Calculated properties

Calculations on a (110) slab of Ge$_2$MgMnO$_6$ (C2/c) (O termination above Mn, from the bulk band edges) with hybrid DFT (HSE06) yield an E$_{vac}$ − E$_{VBM}$ of 6.6 eV.